We ran r2SCAN+rVV10 on CrTiTe₄ (space group P2/m) and found that its geometric thickness of one layer (without vdW radii) is 3.46 Å, its bulk interlayer spacing is 6.81 Å and its shortest interatomic distance between layers is 3.99 Å.
We ran r2SCAN on Cu₄Al₃ (space group R3̄) and found that its nearest-neighbour bond length d(Cu–Al) is 2.51 Å and its NN Cu–Cu separation is 2.54 Å.
When KTlTe₅ (space group Cm) is calculated with r2SCAN+rVV10, the ε′(633 nm) is 9.7 and the optical dielectric constant (imaginary part, 633 nm) is 22.
We ran r2SCAN+rVV10 on C₁₉H₁₈O₂ (space group P2₁) and found that its mean net atomic charge of C from Bader analysis is 0.07 e, its mean net atomic charge of H from Bader analysis is 0.06 e and its mean net atomic charge of O from Bader analysis is -1.19 e.
We ran PET-MAD-S 1.6 (machine-learned potential) on In2B2PSb3 (space group P3m1) and found that its lowest zone-centre optic mode frequency (negative when imaginary) is 31.99 cm-1.
We ran r2SCAN on Mg₂Rh₄Ga₃ (space group C2/m) (remark: metallic, and in good metals electrons carry most of the heat) and found that its bulk/shear modulus ratio is 2.03, its longitudinal sound velocity is 5.29 km s⁻¹, its transverse speed of sound is 2.88 km s⁻¹, its average speed of sound is 3.21 km s⁻¹, its Debye temperature (Θ_D) is 391 K and its lower limit of lattice thermal conductivity is 1.0 W/(m K).
When Cs3K3CaBr8 (space group R-3m) is calculated with r2SCAN+rVV10 shifted to the HSE06 gap, the long-wavelength refractive index is 1.61, the high-frequency dielectric constant is 2.58, the refractive index n (λ = 589 nm) is 1.63, the Δn(λ → ∞) is 0.011, the birefringence at 589 nm is 0.012 and the ν_d is 38.
We ran PBEsol on HSE06 bands + spin-orbit coupling on B₂AlP₂As (space group I4̄m2) and found that its isotropically averaged electron mobility μ_e at room temperature is 530.0 cm² V⁻¹ s⁻¹, its mobility of electrons within the basal plane at room temperature is 469.8 cm² V⁻¹ s⁻¹, its μ_n (∥ c, T = 300 K) is 650.5 cm² V⁻¹ s⁻¹, its Tr(μ_h)/3 at room temperature is 1034 cm² V⁻¹ s⁻¹, its μ_h (⊥ c, 300 K) is 1059 cm² V⁻¹ s⁻¹ and its hole mobility parallel to c at room temperature is 984.8 cm² V⁻¹ s⁻¹.
When CsCeHgS₃ (space group Cmcm) is calculated with r2SCAN+rVV10, the mean atomic volume is 29.8 Å³ per atom.
When BaTlO₆I (space group P312) is calculated with PBEsol, the E_f is -1.20 eV atom⁻¹.
When Cmcm YSi(010) on P-3m1 TiS2(0001) is calculated with r2SCAN+rVV10, the shortest film–substrate distance is 2.62 Å and the interface dipole barrier is -3.38 eV.
We ran r2SCAN+rVV10 with HSE06 band edges on Fe at the Zn position in HgZn₂Te₃ (space group Cc) (site 4a at 0.0 0.42 0.0) (remark: further charges may be stable) and found that its unpaired electron count at charge +1 is 5, its unpaired electron count at charge 0 is 4 and its unpaired electron count at charge -1 is 3.
We ran r2SCAN+rVV10 on Cmcm HfSi2(021) on P-62m CaAgP(10-10) (remark: this method failed a lab check: work of separation) and found that its ideal work of separation is 1.92 J m-2.
We ran r2SCAN on LaYPdAu (space group F4̄3m) and found that its nearest-neighbour bond length d(La–Au) is 3.15 Å, its nearest-neighbour bond length d(La–Pd) is 3.15 Å and its nearest-neighbour bond length d(Y–Pd) is 3.15 Å.
We ran r2SCAN+rVV10 on ordered Ge₀.₄Si₀.₆Se (space group C2) and found that its E_f is -0.24 eV atom⁻¹.
When K₄NaPa₃S₈ (space group R3̄m) is calculated with HSE06, the calculated single-spin-channel band gap is 3.53 eV.
We ran r2SCAN on LiGdNiPb (space group F-43m) and found that its nearest-neighbour bond length d(Gd–Ni) is 2.88 Å and its nearest-neighbour bond length d(Li–Pb) is 2.88 Å.
When Hf2CoIn (space group C2/m) is calculated with r2SCAN, the maximum ρλ over the transport axes is 35.3 ×10⁻¹⁶ Ω m².
When the (0001) surface of Cr2N (space group P-31m) (ending in N over 2 Cr and, on the other side, ending in 2 Cr over Cr) is calculated with r2SCAN, the average surface energy of the two slab faces is 2.21 J m-2 and the mean direction-averaged surface stress (tensile positive) is -1.1 N/m.
We ran r2SCAN on GdTcRhSi2 (space group I-4m2) and found that its L* is 75, its CIELAB a* is 2, its yellowness (b*) is 5 and its C* is 6.
We ran r2SCAN+rVV10 on AlSiS₃ (space group P3̄1m) (at 300 K) and found that its phonon frequency at 50% of cumulative κ_lat (grain size 100 nm) is 95 cm-1 and its phonon frequency at 90% of cumulative κ_lat (grain size 100 nm) is 214 cm-1.
We ran r2SCAN+rVV10 on Ba₂ThS₆ (space group P4₂/nmc) and found that its energy separation between the two highest valence bands is 0.00 eV.
We ran PBEsol on Bi₃RuMn₂O₉ (space group C2/m) and found that its net magnetic moment μ is 0.58 Bohr magnetons per atom.
We ran r2SCAN on MgNbNi₂ (space group Fm3̄m) and found that its free-carrier plasma energy without interband screening is 4.24 eV, its lowest bulk plasmon energy is 15.10 eV, its α_s (opaque sample) is 44 %, its daylight transmission at 10 nm thickness is 20 % and its mean ε2 over 800–2500 nm (interband only, no Drude term) is 26.
When electrons in LiClO₄ (space group Pnma) is calculated with r2SCAN + spin-orbit coupling, the maximum PF/τ at 600 K is 10 ×10¹⁰ W/(m K² s).
When K2LiGaAs2 (space group Cmce) is calculated with r2SCAN, the a-axis electron effective mass is 0.17 mₑ, the b-axis electron effective mass is 0.20 mₑ and the electron effective mass m_e* along the c direction is 0.20 mₑ.
When tetragonal TiAl (110) grown on cubic HoAuSn (110) is calculated with r2SCAN+rVV10, the shortest film–substrate distance is 2.57 Å and the interface dipole barrier is 0.25 eV.
When hexagonal NbB₂ (101̄1) grown on tetragonal PbTiO₃ (100) is calculated with r2SCAN+rVV10, the shortest film–substrate distance is 1.45 Å and the interface dipole barrier is 0.482 eV.
When Ni₁₂PtSb₃ (space group P4/mmm) is calculated with r2SCAN, the magnitude of the Pt spin magnetic moment with spin-orbit coupling is 0.25 μB and the total spin moment (SOC included) is 2.02 μB per formula unit.
When Mg₃Pd₂₀Si₆ (space group Fm3̄m) is calculated with r2SCAN, the palladium 4d density of states at the Fermi energy per eV per palladium atom is 0.24 and the silicon 3p density of states at the Fermi energy per eV per silicon atom is 0.49.
We ran PBEsol on the (110) face of Mn₄FeNi₅ (space group C2/m) (7.7 Å film) and found that its γ_surf is 2.21 J m-2.
When C₁₀H₈Cl₂Cu₂N₂ (space group P1̄) is calculated with r2SCAN+rVV10 shifted to the HSE06 gap, the refractive index at 589 nm in a direction 21° from the a axis is 1.72, the refractive index at 589 nm at 33° to the c axis is 2.10 and the refractive index at 589 nm in a direction 59° from the b axis is 2.20.